Computed values

NiCu (Pnma) was studied in r2SCAN, where its Ni 3d electron count per atom (filled states) equals 8.9, its mean energy of the filled nickel 3d states measured from the Fermi level equals -1.80 eV, its Cu 3d electron count per atom (filled states) equals 9.8 and its mean energy of the filled copper 3d states measured from the Fermi level equals -3.03 eV.
Within r2SCAN, NaRa2AmO6 (Fm-3m) is found to have an energy above the hull (EAH) of 7 meV per atom, an E_coh of 4.76 eV atom⁻¹, a mass density of 8.45 g/cm^3 and a formation energy with SOC of -2.558 eV atom⁻¹.
Within r2SCAN, Pd5AgSb (P4/mmm) is found to have an imaginary dielectric function ε_2 (interband only) at 3 eV of 10 and an imaginary dielectric function ε_2 (interband only) at 5 eV of 4.5.
La5Ta2O12 (C2/m) was studied in r2SCAN, where its effective mass of electrons equals 6.40 m_0.
Pb2ZrTiO6 (Cc) was studied in r2SCAN shifted to the HSE06 gap, where its absorption threshold for vertical transitions at α = 1 μm⁻¹ equals 4.00 eV, its calculated excess of the optical onset over the energy gap equals 0.17 eV, its absorption threshold for vertical transitions at α = 10 μm⁻¹ equals 4.53 eV, its α at 589 nm (direct transitions only) equals 0.00 per μm and its photovoltaic efficiency limit of a 0.5 μm film from direct optical transitions equals 0.0 %.
Within r2SCAN, Er3Pt (Pnma) is found to have an average volume per atom of 26.4 Å3/atom.
Within r2SCAN, TlSCN (Pbcm) is found to have a C44 of 9.2 GPa, a C55 of 8.7 GPa and a C66 of 11.2 GPa.
Within r2SCAN, LaAuO3 (P21/m) is found to have a mean nearest-neighbor distance d_NN(O) of 2.002 Å.
Within r2SCAN, CoNi2Pd (R3m) is found to have a bare Drude plasma energy of 6.45 eV, a minimum unscreened plasma energy over polarizations of 5.22 eV, a plasmonic quality factor −ε_1/ε_2 at 633 nm of 0.71, a solar absorptance of an opaque sample of 26 %, a daylight transmission at 10 nm thickness of 17 % and a spectral width of the hyperbolic regime of 0.00 eV.
NaAgZr2F11 (P-1) was studied in r2SCAN, where its Zr a-axis RMS displacement at 298 K equals 0.108 Å, its Zr rms displacement from equilibrium along b, ⟨u_b²⟩^(1/2), at 298 K equals 0.108 Å, its rms displacement of Zr along c at 298 K equals 0.094 Å, its F a-axis RMS displacement at 298 K equals 0.171 Å, its F rms displacement from equilibrium along b, ⟨u_b²⟩^(1/2), at 298 K equals 0.168 Å and its rms displacement of F along c at 298 K equals 0.154 Å.
La3CoO6 (Cmc21) (at T = 300 K) was studied in r2SCAN+U, where its frequency ω at which the normalized cumulative κ_L reaches 50% equals 44 cm^-1 and its frequency ω at which the normalized cumulative κ_L reaches 90% equals 138 cm^-1.
A Ga-for-Mg substitution neighboring a B-for-Mg substitution in rock-salt MgO was studied in HSE06, where its metastable trap level E_t − E_v (2+/+) equals 5.40 eV, its metastable trap depth E_c − E_t (2+/+) equals 1.14 eV, its metastable trap level E_t − E_v (+/0) equals 4.79 eV, its metastable trap depth E_c − E_t (+/0) equals 1.76 eV, its metastable trap level E_t − E_v (0/-) equals 5.99 eV and its metastable trap depth E_c − E_t (0/-) equals 0.56 eV.
Within RPBE, a (1 1 0)-oriented surface of Ni5Pd2 (Ibam) is found to have a RPBE adsorption energy of H of -0.28 eV, an OH adsorption energy (RPBE) of 0.02 eV and an E_ads(H) − E_ads(OH) (RPBE) of -0.30 eV.
Within PBEsol, LaZrIr (P4/nmm) is found to have a shear modulus of 17 GPa and an E of 50 GPa.
The 119Sn Mössbauer spectrum of RbSnSe2S (P-1) was studied in r2SCAN+rVV10, where its Sn IS vs. CaSnO3 or SnO2 equals 1.38 mm/s, its quadrupole splitting ΔE_Q of Sn equals 0.55 mm/s, its electric field gradient (EFG) V_zz at tin nuclei equals -6.09 ×10²¹ V/m² and its Sn-site field-gradient asymmetry parameter equals 0.73.
AlAs(110) grown on trigonal GeO2(10-10) was studied in r2SCAN+rVV10, where its interface dipole equals -1.12 eV.
Zr6PdBi2 (P-62m) was studied in r2SCAN, where its average volume per atom equals 22.8 Å3/atom.
CaNi2In2 (C2/m) was studied in r2SCAN, where its Re(ε) at 633 nm equals -8.8 and its Im(ε) at 633 nm equals 13.
Within r2SCAN, VFeRuAl (F-43m) (at T = 300 K) is found to have a phonon thermal conductivity of 41 W/m-K, a monoisotopic lattice thermal conductivity of 45 W/m-K, a phonon thermal conductivity for a grain size of 100 nm of 22 W/m-K, a lattice thermal diffusivity (D_lat) of 14 mm²/s, a C_V/V of 2.92 MJ/(m³ K) and a heat-capacity-weighted anharmonic linewidth-to-frequency ratio in percent of 0.27.
Within r2SCAN, CuInSiTe4 (I-4) is found to have a powder SHG coefficient of 93.9 pm/V, a d_max for E(2ω) ∥ E(ω) of 128 pm/V and a Miller's rule coefficient Δ of 0.139 pm/V.
Within r2SCAN+rVV10, Ag3HfTe4 (P-43m) is found to have a density of states at the Fermi level of 0.96 per eV per atom.
In3AlSb4 (P-43m) was studied in r2SCAN+rVV10, where its C11 equals 70.4 GPa, its C12 equals 37.7 GPa and its C44 equals 32.0 GPa.
Within r2SCAN+rVV10, amorphous Ta17.4Zr13.1O69.6 (remark: a learned potential made the glass; this method failed its lab check; its conductivities tend to be low) is found to have a 600 K thermal conductivity by the Allen-Feldman (AF) method of 0.985 W/m-K.
CrRu2Ir (Pnma) was studied in r2SCAN, where its largest sphere-integrated spin magnetic moment equals 2.12 μ_B, its mean spin-splitting energy over the uppermost 1 eV of the occupied bands equals 0.028 eV, its splitting between spin-up and spin-down bands averaged over the bottom 1 eV of empty states equals 0.026 eV and its min E(other magnetic orders) − min E(altermagnetic orders) equals 15 meV per magnetic atom.